At the PET-MAD-S 1.6 (machine-learned potential) level, ZrW$_2$C$_2$ (Immm, No. 71) shows a volume of 12.9 Å³ per atom.

At the r2SCAN+D3(BJ) level, Ta2SnVS8 (Pmm2) shows a density of states within about 0.4 eV of the Fermi level of 0.294 states/eV per atom, a spin polarisation near the Fermi level of -23.84 % and a largest spin moment on one atom of 1.451 μB.

At the r2SCAN meta-GGA level, α-CuAlCl$_4$ shows a formation energy of -1.40 eV per atom.

According to r2SCAN+rVV10, TlErGeBr6 (P312) has a formation energy of -1.33 eV per atom.

According to the study of a magnetic slab (r2SCAN), Ta$_2$Mn$_2$Co$_3$NiSb$_4$ (C2, No. 5) has a rise of the most magnetic element's moment at the face of 0.02 μB.

At the rVV10 level, a neutral N vacancy in pyrite-type SnN$_2$ (24-atom cell) (remark: doubtful) shows a net spin moment of the cell of 0.002 μB and a largest spin moment on one atom of 0.000 μB.

According to r2SCAN meta-GGA, Ba$_2$LuNbO$_6$ (Fm$\bar{3}$m, No. 225) has a density of 7.19 g/cm³, an energy above competing phases of -85 meV/atom and a cohesive energy of 6.60 eV/atom.

At the r2SCAN meta-GGA level, Mg$_6$RhPt$_2$ (P$\bar{3}$m1, No. 164) shows a unscreened plasma energy of free electrons of 5.22 eV, a least unscreened plasma energy over polarisations of 4.97 eV, a lowest plasmon of 13.51 eV, a plasmonic quality −ε1/ε2 at 633 nm of 0.56, a sunlight absorbed by an opaque piece of 33 % and a daylight through a 10 nm film of 31 %.

According to HSE06+SOC, electrons in Ag$_2$SiSe$_3$ (Cc, No. 9) has a Seebeck coefficient at 900 K (doping 1e+18 per cm³) of -444 μV/K, a Seebeck coefficient at 900 K (doping 1e+19 per cm³) of -252 μV/K and a Seebeck coefficient at 900 K (doping 1e+20 per cm³) of -98 μV/K.

According to HSE06+D3, Sc$_2$TeS$_2$ (Immm, No. 71) has a calculated band gap of 1.37 eV.

According to r2SCAN meta-GGA, the (11$\bar{2}$0) facet of VTlF$_2$ (R$\bar{3}$m, No. 166) (9.8 Å film) has a surface energy of 0.65 J/m².

At the mTASK level, ordered Rb$_2$Se$_{0.5}$Te$_{0.5}$ (P4/mmm, No. 123) shows a calculated band gap of 5.28 eV.